Simulation summary

Q: What does revTPSS give for Pt2Al3 in P-3m1?
A: The conventional cell volume is 79.40 Å³, the number of atoms in the cell is 5 and the volume per atom is 15.88 Å³.

Task: estimate the DFT-PBE result for NaBaZrBiO6 in P4_2/mmc.
Answer: conventional cell volume (Z = 2) 298.4 Å³

Q: What does PET-OMat-S (machine-learned potential) give for La5NS4 in I4/mmm?
A: The conventional cell volume is 484.5 Å³, the number of formula units Z is 2 and the volume per atom is 24.22 Å³.

Q: What does DFT-r2SCAN give for TiFe5 in F-43m?
A: The conventional cell volume (Z = 4) is 305.8 Å³ and the volume per atom is 12.74 Å³.

Task: estimate the r²SCAN+rVV10 result for Ra2ThS4 in Pbam.
Answer: conventional cell volume (Z = 2) 449.0 Å³ and volume per atom 32.07 Å³

Q: What does DFT-r2SCAN give for W2CuAl4Si in Pmm2?
A: The conventional cell volume is 113.2 Å³ and the number of formula units Z is 1.

Q: What does DFT-PBE give for Lu6AuCd in Pm-3?
A: The conventional cell volume (8 atoms) is 206.8 Å³.

Task: estimate the r²SCAN+rVV10 result for Y6RuTe2 in P-62m.
Answer: conventional cell volume (Z = 1) 239.8 Å³